First-principles data

KSn3Br7 (C2/m) was studied in r2SCAN+rVV10, where its distance to the next valence band equals 0.22 eV.

Within r2SCAN meta-GGA, Sr₁₇Ge₆N₁₄ (No. 2) is found to have a distance to the next valence band of 0.13 eV.

Within r2SCAN+rVV10, Bi3AlSe6 (Cmc21) is found to have a distance to the next valence band of 0.09 eV.

Within r2SCAN meta-GGA, KNiIO₆ (No. 149) is found to have a distance to the next valence band of 0.18 eV.

Rb3TeO3F3 (R3) was studied in r2SCAN meta-GGA, where its distance to the next valence band equals 0.16 eV.

Within r2SCAN meta-GGA, CdBeSe₂ (No. 8) is found to have a distance to the next valence band of 0.23 eV.

Cs₂Au₂ZrTe₄ (No. 21) was studied in r2SCAN+rVV10, where its distance to the next valence band equals 0.19 eV.

Rb₂MgBrCl₃ (No. 71) was studied in r2SCAN+rVV10, where its distance to the next valence band equals 0.02 eV.

Sr₆Ge₂NF (No. 225) was studied in r2SCAN+rVV10, where its distance to the next valence band equals 0.00 eV.

Ba₂HgSbP (No. 11) was studied in r2SCAN+rVV10, where its distance to the next valence band equals 0.58 eV.

BiAlO₃ (No. 62) was studied in r2SCAN meta-GGA, where its distance to the next valence band equals 0.00 eV.

Sr₆BiSb₂As (No. 14) was studied in r2SCAN+rVV10, where its distance to the next valence band equals 0.00 eV.

K₂(H₆TeO₆)(SeO₄) (No. 15) was studied in r2SCAN meta-GGA, where its distance to the next valence band equals 0.00 eV.

LiZrPdGa (No. 216) was studied in r2SCAN meta-GGA, where its distance to the next valence band equals 0.32 eV.

Within r2SCAN meta-GGA, Bi₃O₅ (No. 2) is found to have a distance to the next valence band of 0.43 eV.

Ca₂SiS₄ (No. 11) was studied in r2SCAN meta-GGA, where its distance to the next valence band equals 0.39 eV.

SrTaO₂N (No. 40) was studied in r2SCAN meta-GGA, where its distance to the next valence band equals 0.67 eV.

LiBa2Al(CN2)4 (P212121) was studied in r2SCAN meta-GGA, where its distance to the next valence band equals 0.00 eV.

Within r2SCAN+rVV10, C₁₁H₁₀BrN₃O (No. 2) is found to have a distance to the next valence band of 0.02 eV.

CsPbYI6 (P312) was studied in r2SCAN+rVV10, where its distance to the next valence band equals 0.30 eV.

Within r2SCAN meta-GGA, K₂OsCdH₆ (No. 164) is found to have a distance to the next valence band of 0.00 eV.

Rb₂NaAsF₆ (No. 225) was studied in r2SCAN meta-GGA, where its distance to the next valence band equals 2.62 eV.

Na4TlCl5 (Immm) was studied in r2SCAN+rVV10, where its distance to the next valence band equals 1.76 eV.

LiYNiGe (F-43m) was studied in r2SCAN meta-GGA, where its distance to the next valence band equals 0.29 eV.

Within r2SCAN meta-GGA, NdTaO₄ (No. 14) is found to have a distance to the next valence band of 0.00 eV.

Within r2SCAN+rVV10, POF (No. 4) is found to have a distance to the next valence band of 2.40 eV.

Within r2SCAN+rVV10, In₂SeS₂ (No. 164) is found to have a distance to the next valence band of 0.07 eV.

Within r2SCAN meta-GGA, CuCdRhF₆ (No. 102) is found to have a distance to the next valence band of 0.00 eV.

K4Cu2SbAs (Amm2) was studied in r2SCAN+rVV10, where its distance to the next valence band equals 0.24 eV.

Rb4IBr3 (I4/mmm) was studied in r2SCAN+rVV10, where its distance to the next valence band equals 0.00 eV.

Na3Y3HfS8 (R-3m) was studied in r2SCAN meta-GGA, where its distance to the next valence band equals 0.00 eV.

Within r2SCAN+rVV10, Li₂TlPSe₄ (No. 121) is found to have a distance to the next valence band of 0.50 eV.